Computed values

We ran the RPA on the spins' coupling (on r2SCAN+U's orbitals) on CrUO4 (Pbcn, no. 60) (remark: too small to rank the orders) and found that its RPA ferromagnetic stabilization energy is 2 meV per magnetic atom. When SrRh2Zn9 (I41/amd) is calculated with DFT (r2SCAN), the CIELAB lightness L* is 82, the CIELAB a* is 0.00, the CIELAB yellow-blue coordinate b* is 1 and the C*ab is 1. When NbVB (I4/mmm, no. 139) is calculated with DFT (r2SCAN), the imaginary part of the interband dielectric function at 0.5 eV is 57, the imaginary part of the interband dielectric function at 0.75 eV is 39, the imaginary part of the interband dielectric function at 1 eV is 32, the imaginary part of the interband dielectric function at 1.25 eV is 34, the imaginary part of the interband dielectric function at 1.5 eV is 31 and the imaginary part of the interband dielectric function at 2 eV is 24. We ran r2SCAN with spin–orbit coupling on ZrSnTe4 (Cmc21, no. 36) (remark: The undoped crystal's own electrons and holes change the coefficient by 10 μV/K or more up to 10¹⁹ per cm³ at 600 K and up to 10²⁰ at 900 K, and the second set's often at heavier doping and lower temperature too. Those values hang on the gap, and on giving electrons and holes the same relaxation time. r2SCAN usually makes a gap too narrow. HSE06 gives these bands a gap of 0.50 eV) and found that its intrinsic electrical conductivity divided by the relaxation time at 300 K is 0.0077 ×10¹⁸ per Ω m s, its intrinsic electrical conductivity divided by the relaxation time at 600 K is 0.29 ×10¹⁸ per Ω m s and its intrinsic electrical conductivity divided by the relaxation time at 900 K is 1.2 ×10¹⁸ per Ω m s. We ran r2SCAN+U on Mg2FeF6 (P42/mnm) (remark: without LO-TO splitting) and found that its top zone-centre optical mode is 561 cm-1. When Mg3Ag12Al (P4/mmm, no. 123) is calculated with DFT (r2SCAN), the average net Bader charge per Mg atom is 1.57 e, the average net Bader charge per Ag atom is -0.47 e and the average net Bader charge per Al atom is 0.98 e. When Zn11AlSn (C2/m, no. 12) is calculated with DFT (r2SCAN), the electron occupation of the 5p subshell per tin atom is 3.0 and the occupied Sn 5p band center relative to the Fermi level is -3.80 eV. When Mg4CuZn2 (R-3m, no. 166) is calculated with DFT (r2SCAN), the bulk resistivity times mean free path along the axis where the product is largest is 12.8 ×10⁻¹⁶ Ω m². When an Y interstitial in X2-Y2SiO5 (C2/c, no. 15) (at the chemical potential limit most favorable to the defect) is calculated with r2SCAN with HSE06 band edges (remark: further charges may be stable), the defect formation energy at the valence band maximum (q = +3) is -8.38 eV, the defect formation energy at the valence band maximum (q = +2) is -3.55 eV and the defect formation energy at the valence band maximum (q = +1) is 1.62 eV. When TaSi2 (Cmcm, no. 63) is calculated with DFT (r2SCAN), the minimum optical phonon frequency ω_min at the Γ point (imaginary modes negative) is 75.26 cm-1. We ran r2SCAN+rVV10 on HfB12 (111) on a PrMg2 (111) substrate and found that its work of separation (WoS) is 4.42 J m⁻² and its minimum distance across the interface d_min is 2.35 Å. When U2O2Cl4F (Cmmm, no. 65) is calculated with r2SCAN+U, the atomic volume is 24.2 Å^3/atom.